| formula | space group | method | remark | result |
|---|---|---|---|---|
| tetragonal Cu2ThGe2 | I4/mmm | r²SCAN | - | E_above_hull 0.0 meV atom⁻¹; cohesive energy (E_coh) 4.81 eV atom⁻¹; total DOS at the Fermi energy 0.31 per eV per atom; band value of the electronic specific heat coefficient 3.65 mJ/(mol K²); density 9.55 g/cm3; DFT+SOC formation energy -0.514 eV atom⁻¹ |
| cubic Ti3Ta5 | Im-3m | PBEsol+DMFT | - | γ 39.232 mJ/(mol K²) |
| cubic Mn2Tl2O7 | Fd-3m | r2SCAN+U | - | heat capacity C_v at 50 K 38 J/(mol K); heat capacity C_v at 100 K 85 J/(mol K); heat capacity C_v at 200 K 166 J/(mol K); heat capacity C_v at 298 K 211 J/(mol K); heat capacity C_v at 600 K 255 J/(mol K); heat capacity C_v at 1000 K 267 J/(mol K) |
| tetragonal VTaZrO6 | P42nm | r2SCAN+U | - | phonon entropy at 50 K 9.9 J/(mol K); phonon entropy at 100 K 37.8 J/(mol K); phonon entropy at 200 K 107.1 J/(mol K); phonon entropy at 298 K 168.3 J/(mol K); phonon entropy at 600 K 303.3 J/(mol K); phonon entropy at 1000 K 412.2 J/(mol K) |
| trigonal Pt2IrMg6 | P-3m1 | r²SCAN | - | E_above_hull 82 meV atom⁻¹; cohesive energy (E_coh) 3.73 eV atom⁻¹; total DOS at the Fermi energy 0.33 per eV per atom; band value of the electronic specific heat coefficient 7.02 mJ/(mol K²); density 8.01 g/cm3; DFT+SOC formation energy -0.509 eV atom⁻¹ |
| Hf3NbC4 | Pmmm | r²SCAN | - | lowest optical phonon frequency at Γ (imaginary shown as negative) 125.5 cm^-1; α_V/3 (300 K) 5.710 ppm/K; Grüneisen parameter at 300 K 1.787; heat capacity at constant pressure (300 K) 152.00 J/(mol K); entropy S at T = 298.15 K 154.56 J/(mol K) |
| tetragonal Al5Ir4Co | P4/mmm | r²SCAN | - | E_above_hull 6 meV atom⁻¹; cohesive energy (E_coh) 6.07 eV atom⁻¹; total DOS at the Fermi energy 0.16 per eV per atom; band value of the electronic specific heat coefficient 3.7 mJ/(mol K²); density 12.27 g/cm3; DFT+SOC formation energy -0.927 eV atom⁻¹ |
| orthorhombic CuTmS2 | Pnma | r²SCAN | - | heat capacity C_v at 50 K 32.0 J/(mol K); heat capacity C_v at 100 K 60.4 J/(mol K); heat capacity C_v at 200 K 85.2 J/(mol K); heat capacity C_v at 298 K 92.4 J/(mol K); heat capacity C_v at 600 K 98.0 J/(mol K); heat capacity C_v at 1000 K 99.2 J/(mol K) |
| non-crystalline W0.78Al0.22 | - | r²SCAN | a learned potential made the glass; some cells are partly ordered | phonon entropy S_ph (T = 300 K) 4.15 k_B per atom; zero-point vibrational energy (ZPVE) 31.9 meV atom⁻¹ |
| rhombohedral magnesium zirconate (MgZrO3) | R-3 | r²SCAN | - | heat capacity C_v at 50 K 8.0 J/(mol K); heat capacity C_v at 100 K 31.5 J/(mol K); heat capacity C_v at 200 K 73.5 J/(mol K); heat capacity C_v at 298 K 95.0 J/(mol K); heat capacity C_v at 600 K 116.0 J/(mol K); heat capacity C_v at 1000 K 121.5 J/(mol K) |
| C11b AlCr2 | I4/mmm | PBEsol+DMFT | - | γ 9.867 mJ/(mol K²) |
| tetragonal Pt4La2P3 | I-4m2 | r²SCAN | - | E_above_hull 0.0 meV atom⁻¹; cohesive energy (E_coh) 5.80 eV atom⁻¹; total DOS at the Fermi energy 0.26 per eV per atom; band value of the electronic specific heat coefficient 5.58 mJ/(mol K²); density 11.24 g/cm3; DFT+SOC formation energy -1.243 eV atom⁻¹ |